First-principles data

Calculations on La3Cd2Hg in P-3m1 with PET-MAD-S 1.6 (machine-learned potential) yield an average volume per atom of 29.9 A^3/atom.
Calculations on antiperovskite Sc$_3$InC in No. 221 with DFT-PBE yield an average volume per atom of 18.8 A^3/atom.